DFT results

* tetragonal MgBeSe2 (I-42d): r2SCANh unit cell volume (Z = 4) 341.1 Å³, volume per atom 21.32 Å³
* NaCl-type CaSe: r2SCAN+rVV10 unit cell volume 206.3 Å³, number of atoms in the cell 8, volume per atom 25.79 Å³
* trigonal Cu3CdSeI3 (P-3m1): r2SCAN+D4 unit cell volume 436.5 Å³, number of atoms in the cell 16
* Ga2S3 (Cmc21): PET-OMAD-S+D3(BJ) (machine-learned potential) unit cell volume 377.5 Å³, number of formula units Z 4
* Ba2InBiO6 (Fm-3m): PET-OMat-S+D3(BJ) (machine-learned potential) unit cell volume 622.0 Å³, number of formula units Z 4, volume per atom 15.55 Å³
* Mg2SiSe4 (Pnma): r2SCAN+rVV10 unit cell volume (Z = 4) 647.1 Å³, volume per atom 23.11 Å³
* triclinic Sm(NO3)3·6H2O (P-1): r2SCAN+rVV10 unit cell volume 585.9 Å³, number of atoms in the cell 62
* monoclinic C8H18N2O4 (C2/m): r2SCAN+D3(BJ)-ATM unit cell volume (Z = 2) 515.0 Å³
* orthorhombic W3TaRh2 (Fmm2): GGA-PBEsol unit cell volume 378.6 Å³, number of atoms in the cell 24, volume per atom 15.78 Å³
* scheelite LuNbO4 (I4_1/a): r²SCAN unit cell volume (24 atoms) 286.5 Å³, volume per atom 11.94 Å³
* tetragonal VNi2Ag (P4/mmm): r²SCAN unit cell volume 51.01 Å³, number of formula units Z 1
* tetragonal MgZrSb (P4/nmm): HSE06 unit cell volume (6 atoms) 138.5 Å³
* Ag (Fm-3m): r²SCAN unit cell volume (4 atoms) 69.43 Å³
* Ga2Al3As4N (R3m): PET-OMat-S (machine-learned potential) unit cell volume (hexagonal axes, Z = 3) 624.5 Å³
* orthorhombic ordered Si0.5Ge0.5 (Imm2): GFN1-xTB (tight binding) unit cell volume (12 atoms) 277.7 Å³, volume per atom 23.14 Å³
* tetragonal TiNbAu (P4/nmm): rev-vdW-DF2 unit cell volume 102.7 Å³, number of formula units Z 2
* cubic CoPtBe2 (Fm-3m): r²SCAN unit cell volume 160.8 Å³, number of atoms in the cell 16
* InGaNAs (Pmn21): PET-OMat-S (machine-learned potential) unit cell volume (8 atoms) 155.5 Å³
* monoclinic Ra2Mg2SbPH2 (Pm): SOGGA unit cell volume (8 atoms) 188.7 Å³
* Cu2GaAlO4 (P-3m1): SevenNet-l3i5+D3(BJ) (machine-learned potential) unit cell volume 84.04 Å³, number of formula units Z 1, volume per atom 10.50 Å³
* TaIrRhAl (I-4m2): GGA-PBEsol unit cell volume (8 atoms) 117.4 Å³
* Co3Ni9O16 (P-4m2): PBE+U unit cell volume (28 atoms) 282.2 Å³, volume per atom 10.08 Å³
* Au2CuSn3 (C2/m): BLYP unit cell volume (24 atoms) 588.1 Å³
* PdCu2In (P4/mmm): r²SCAN unit cell volume 58.40 Å³, number of formula units Z 1